Calculated properties

According to DD-RSH-CAM, a native silicon interstitial in ZrSi2O6 [C2/c] has a transition level above valence band (0/-1) of 6.82 eV, a transition level below conduction band (0/-1) of 2.36 eV, a transition level above valence band (-1/-2) of 7.42 eV and a transition level below conduction band (-1/-2) of 1.76 eV.
At the DFT-HSE06 level, a native arsenic interstitial in Zn3(AsO4)2 (zinc arsenate) [P21/c] (remark: further charges may be stable) shows a transition level above valence band (+3/+1) of 3.11 eV, a transition level below conduction band (+3/+1) of 1.27 eV, a transition level above valence band (+1/0) of 4.33 eV and a transition level below conduction band (+1/0) of 0.05 eV.
At the DFT-HSE06 level, the hydrogen-carbon pair (H_i–C_O) in monoclinic zirconia (remark: C_O–H_i(+5) may not be converged) shows a transition level above valence band (+5/+3) of 2.28 eV and a transition level below conduction band (+5/+3) of 2.92 eV.
According to r2SCAN with HSE06 band edges, a vacancy on the mercury sublattice in Mg2HgS3 [Fdd2] (remark: further charges may be stable) has a transition level above valence band (+4/+2) of 0.23 eV, a transition level below conduction band (+4/+2) of 2.52 eV, a transition level above valence band (-1/-2) of 1.61 eV and a transition level below conduction band (-1/-2) of 1.14 eV.
According to DFT-HSE06, F on Te's site in MgGeTe2 [R-3m] has a transition level above valence band (+1/0) of 0.63 eV and a transition level below conduction band (+1/0) of 0.00 eV.
According to PBE0, the vacancy-nitrogen pair (V_O–N_O) in C-type yttrium oxide (remark: N_O–v_O(+6) has rearranged away from the named sites; N_O–v_O(+6) may not be converged; N_O–v_O(+5) may not be converged) has a transition level above valence band (+6/+5) of 0.73 eV.
At the DFT-HSE06 level, a platinum dopant on a silicon site in SiN glass (atomic ratio Si:N = 42.9:57.1) (site-averaged) (remark: this method failed its lab check in oxides; a learned potential made the glass) shows a transition level above valence band (0/-1) of 1.20 eV, a transition level below conduction band (0/-1) of 3.01 eV, a transition level above valence band (-1/-2) of 1.67 eV, a transition level below conduction band (-1/-2) of 2.53 eV, a transition level above valence band (-2/-3) of 3.14 eV and a transition level below conduction band (-2/-3) of 1.07 eV.
According to DFT-HSE06, a phosphorus dopant on a silicon site in stannite Cu2CdSiTe4 has a transition level above valence band (+1/0) of 0.64 eV, a transition level below conduction band (+1/0) of 0.65 eV, a transition level above valence band (0/-1) of 1.05 eV and a transition level below conduction band (0/-1) of 0.24 eV.
According to DFT-HSE06, a magnesium dopant on a scandium site in ScTaO4 (scandium tantalate) [Pnc2] (remark: further charges may be stable) has a transition level above valence band (+1/-1) of 0.98 eV and a transition level below conduction band (+1/-1) of 4.26 eV.
At the DFT-HSE06 level, interstitial hydrogen in Cd2GeSiP4 [I-4] shows a transition level above valence band (+1/-1) of 1.40 eV and a transition level below conduction band (+1/-1) of 0.68 eV.
At the r2SCAN+rVV10 with HSE06 band edges level, a dysprosium dopant on a cadmium site in hexagonal cadmium sulfide (remark: further charges may be stable; 4f levels left out) shows a transition level above valence band (+1/0) of 2.20 eV and a transition level below conduction band (+1/0) of 0.03 eV.
At the r2SCAN+rVV10 with HSE06 band edges level, antisite phosphorus on the indium sublattice in ordered InAs0.75P0.25 [P-43m] (remark: further charges may be stable) shows a transition level above valence band (+2/+1) of 0.56 eV and a transition level below conduction band (+2/+1) of 0.09 eV.
At the DFT-HSE06 level, Ge on Zn's site in Zn2GeSiN4 [P21] (site 2a at 0.41 0.5 0.88) (remark: further charges may be stable) shows a transition level above valence band (+2/0) of 3.33 eV and a transition level below conduction band (+2/0) of 0.83 eV.
At the DD-RSH-CAM level, a vacancy on the oxygen sublattice in ZnMo2O7 [P21] (2a position with (x, y, z) = (0.25, 0.79, 0.41)) (remark: From another starting structure this defect rearranged the whole cell, so a lower form exists, its energies are upper limits, and its levels may be wrong) shows a transition level above valence band (+2/+1) of 3.96 eV, a transition level below conduction band (+2/+1) of 3.10 eV, a transition level above valence band (+1/0) of 5.48 eV and a transition level below conduction band (+1/0) of 1.59 eV.
At the r2SCAN+rVV10 with HSE06 band edges level, N on S's site in Bi2TeS2 [R3m] (site 3a at 0 0 0.83) shows a transition level above valence band (+3/-1) of 0.28 eV and a transition level below conduction band (+3/-1) of 0.87 eV.
At the DFT-HSE06 level, Al vacancy in Sr3Al3Ge2SbO14 [P321] shows a transition level above valence band (+3/+2) of 0.94 eV, a transition level below conduction band (+3/+2) of 4.53 eV, a transition level above valence band (+2/+1) of 1.24 eV, a transition level below conduction band (+2/+1) of 4.23 eV, a transition level above valence band (+1/-1) of 2.31 eV and a transition level below conduction band (+1/-1) of 3.15 eV.